* Pb₃Zr₂TiO₉ [P3m1]: r2SCAN meta-GGA (remark: signs depend on the cell's orientation) electrons' part of the Pockels coefficient (r33) -1.47 pm/V, electrons' part of the Pockels coefficient (r51) -0.22 pm/V, electrons' part of the Pockels coefficient (r22) 0.61 pm/V, electrons' part of the Pockels coefficient (r13) -0.20 pm/V
* TeSe₅ [C2]: r²SCAN and r²SCAN+rVV10 (remark: signs depend on the cell's orientation) electrons' part of the Pockels coefficient (r22) -8.86 pm/V, electrons' part of the Pockels coefficient (r61) 7.95 pm/V, electrons' part of the Pockels coefficient (r12) 7.79 pm/V, electrons' part of the Pockels coefficient (r63) 0.73 pm/V, electrons' part of the Pockels coefficient (r32) -0.13 pm/V, electrons' part of the Pockels coefficient (r43) -0.20 pm/V
* Li₂CaHfF₈ [I4̄]: r2SCAN meta-GGA (remark: signs depend on the cell's orientation) electrons' part of the Pockels coefficient (r51) 0.13 pm/V, electrons' part of the Pockels coefficient (r13) 0.13 pm/V, electrons' part of the Pockels coefficient (r63) 0.05 pm/V, electrons' part of the Pockels coefficient (r41) 0.05 pm/V
* In₄Sn₃O₁₂ [P1]: r2SCAN meta-GGA (remark: signs depend on the cell's orientation) electrons' part of the Pockels coefficient (r33) -0.07 pm/V, electrons' part of the Pockels coefficient (r11) -0.06 pm/V, electrons' part of the Pockels coefficient (r53) 0.03 pm/V, electrons' part of the Pockels coefficient (r13) 0.00 pm/V, electrons' part of the Pockels coefficient (r31) 0.03 pm/V, electrons' part of the Pockels coefficient (r51) 0.00 pm/V
* Cu3TaTe3Se [R3m]: r²SCAN and r²SCAN+rVV10 (remark: signs depend on the cell's orientation) electrons' part of the Pockels coefficient (r22) -1.63 pm/V, electrons' part of the Pockels coefficient (r33) 0.89 pm/V, electrons' part of the Pockels coefficient (r51) -0.39 pm/V, electrons' part of the Pockels coefficient (r13) -0.37 pm/V
* BaGa2Se4 [I422]: r²SCAN and r²SCAN+rVV10 (remark: signs depend on the cell's orientation) electrons' part of the Pockels coefficient (r41) 0.00 pm/V
* stillwellite-type SrBPO₅: r2SCAN meta-GGA (remark: signs depend on the cell's orientation) electrons' part of the Pockels coefficient (r41) 0.00 pm/V, electrons' part of the Pockels coefficient (r11) -0.06 pm/V
* Cd₄Te₂SeS [I4̄2m]: r²SCAN and r²SCAN+rVV10 (remark: signs depend on the cell's orientation) electrons' part of the Pockels coefficient (r41) -3.35 pm/V, electrons' part of the Pockels coefficient (r63) -3.33 pm/V
* TiRhAs [F4̄3m]: r2SCAN meta-GGA (remark: signs depend on the cell's orientation) electrons' part of the Pockels coefficient (r41) 0.56 pm/V
* MgGe(SO₄)₃ [R3c]: r2SCAN meta-GGA (remark: signs depend on the cell's orientation) electrons' part of the Pockels coefficient (r33) -0.45 pm/V, electrons' part of the Pockels coefficient (r51) -0.09 pm/V, electrons' part of the Pockels coefficient (r22) -0.30 pm/V, electrons' part of the Pockels coefficient (r13) -0.10 pm/V
* AgBC4N4 [P-43m]: r2SCAN meta-GGA (remark: signs depend on the cell's orientation) electrons' part of the Pockels coefficient (r41) 3.71 pm/V
* Ag₃Ge₅P₆ [I4̄3m]: r2SCAN meta-GGA (remark: signs depend on the cell's orientation) electrons' part of the Pockels coefficient (r41) 0.26 pm/V
* Bi₂MgHfO₆ [R3]: r2SCAN meta-GGA (remark: signs depend on the cell's orientation) electrons' part of the Pockels coefficient (r33) 0.59 pm/V, electrons' part of the Pockels coefficient (r13) 1.13 pm/V, electrons' part of the Pockels coefficient (r51) 1.19 pm/V, electrons' part of the Pockels coefficient (r22) 0.57 pm/V, electrons' part of the Pockels coefficient (r11) 0.20 pm/V, electrons' part of the Pockels coefficient (r41) 0.00 pm/V
* W2SeS3 [Pm]: r²SCAN and r²SCAN+rVV10 (remark: signs depend on the cell's orientation) electrons' part of the Pockels coefficient (r33) -0.65 pm/V, electrons' part of the Pockels coefficient (r21) 0.47 pm/V, electrons' part of the Pockels coefficient (r62) 0.47 pm/V, electrons' part of the Pockels coefficient (r11) -0.45 pm/V, electrons' part of the Pockels coefficient (r42) 0.08 pm/V, electrons' part of the Pockels coefficient (r51) 0.05 pm/V
* Zn₃(BO₃)(PO₄) [Cm]: r2SCAN meta-GGA (remark: signs depend on the cell's orientation) electrons' part of the Pockels coefficient (r62) -0.08 pm/V, electrons' part of the Pockels coefficient (r31) -0.26 pm/V, electrons' part of the Pockels coefficient (r53) -0.26 pm/V, electrons' part of the Pockels coefficient (r23) -0.08 pm/V, electrons' part of the Pockels coefficient (r11) 0.32 pm/V, electrons' part of the Pockels coefficient (r33) 0.09 pm/V
* LaTa₇O₁₉ [P6̄c2]: r2SCAN meta-GGA (remark: signs depend on the cell's orientation) electrons' part of the Pockels coefficient (r22) 0.07 pm/V